Computed values

Formula & Symmetry & Case & Theory & Result \\
\hline
RuIr$_{3}$O$_{8}$ & Immm, #71 & double counting: following, bands: r2scan, kelvin: 600 & r2SCAN+DMFT at 600 K & magnetic ions' share of the states at the poorer edge of the gap by DMFT, taken as 0 if there is no gap or a wide band sets it 0.00 %; quasiparticle weight by DMFT 0.89 \\
Ca$_{2}$La$_{4}$Ni$_{3}$N$_{6}$ & Immm, #71 & double counting: fixed, bands: pbesol, kelvin: 600 & PBEsol+DMFT at 600 K with a fixed double counting & magnetic ions' share of the states at the poorer edge of the gap by DMFT, taken as 0 if there is no gap or a wide band sets it 0.00 % \\
Heusler Co$_{2}$MnGa & Fm$\bar{3}$m, #225 & double counting: fixed, bands: pbesol, kelvin: 600 & PBEsol+DMFT at 600 K with a fixed double counting & magnetic ions' share of the states at the poorer edge of the gap by DMFT, taken as 0 if there is no gap or a wide band sets it 0.00 % \\
Co$_{3}$Ga & P6$_{3}$/mmc, #194 & double counting: fixed, bands: pbesol, kelvin: 600 & PBEsol+DMFT at 600 K with a fixed double counting & magnetic ions' share of the states at the poorer edge of the gap by DMFT, taken as 0 if there is no gap or a wide band sets it 0.00 % \\
Fe$_{2}$CoAl$_{4}$ & I4/mmm, #139 & double counting: fixed, bands: r2scan, kelvin: 600 & r2SCAN+DMFT at 600 K with a fixed double counting & magnetic ions' share of the states at the poorer edge of the gap by DMFT, taken as 0 if there is no gap or a wide band sets it 0.00 %; mean lasting moment of the Fe atoms by DMFT 0.15 μB \\
Zr2TaFe6 & P-3m1 & - & r2SCAN+DMFT at 600 K with a fixed double counting & magnetic ions' share of the states at the poorer edge of the gap by DMFT, taken as 0 if there is no gap or a wide band sets it 0.00 % \\
CaYTiNbO6 & Cc & double counting: following, bands: pbesol, kelvin: 600 & PBEsol+DMFT at 600 K & magnetic ions' share of the states at the poorer edge of the gap by DMFT, taken as 0 if there is no gap or a wide band sets it 0.00 % \\
KSr$_{7}$Ta$_{2}$V$_{6}$O$_{24}$ & R$\bar{3}$m, #166 & double counting: following, bands: r2scan, kelvin: 600 & r2SCAN+DMFT at 600 K & magnetic ions' share of the states at the poorer edge of the gap by DMFT, taken as 0 if there is no gap or a wide band sets it 0.00 % \\
Ni$_{2}$MnGa & I4/mmm, #139 & - & PBEsol+DMFT at 600 K with a fixed double counting & magnetic ions' share of the states at the poorer edge of the gap by DMFT, taken as 0 if there is no gap or a wide band sets it 0.00 %; mean lasting moment of the Mn atoms by DMFT 3.46 μB \\
FeGa4Al & I4/mcm & double counting: fixed, kelvin: 600 & r2SCAN+DMFT at 600 K with a fixed double counting & magnetic ions' share of the states at the poorer edge of the gap by DMFT, taken as 0 if there is no gap or a wide band sets it 0.00 % \\
Zr9Mo4O3 & P63/mmc & - & PBEsol+DMFT at 600 K with a fixed double counting & magnetic ions' share of the states at the poorer edge of the gap by DMFT, taken as 0 if there is no gap or a wide band sets it 0.00 % \\
LaMn$_{2}$P$_{2}$ & I4/mmm, #139 & - & r2SCAN+DMFT at 600 K with a fixed double counting & magnetic ions' share of the states at the poorer edge of the gap by DMFT, taken as 0 if there is no gap or a wide band sets it 0.00 % \\